Calculations on Ge2SnN4 in P21/m with MACE-MPA-0 (machine-learned potential) yield a unit cell volume (Z = 2) of 197.1 Å³ and a volume per atom of 14.08 Å³.